Calculations on La4B3C4 (P2/m) with r2SCAN yield a distance between the nearest boron and carbon atoms of 1.45 Å and a distance between the nearest lanthanum and carbon atoms of 2.42 Å.
Calculations on AuCo6Y12 (#204) with r2SCAN yield a closest Co–Co contact distance of 2.16 Å, a distance between the nearest yttrium and cobalt atoms of 2.71 Å and a distance between the nearest yttrium and gold atoms of 3.44 Å.
Calculations on AcMgO6Re (#149) with r2SCAN yield a distance between the nearest rhenium and oxygen atoms of 1.87 Å, a distance between the nearest magnesium and oxygen atoms of 2.05 Å and a distance between the nearest actinium and oxygen atoms of 2.52 Å.
With r2SCAN, we obtain for IrO6Sr2Zn (#87) a distance between the nearest iridium and oxygen atoms of 1.93 Å, a distance between the nearest zinc and oxygen atoms of 2.05 Å and a distance between the nearest strontium and oxygen atoms of 2.58 Å.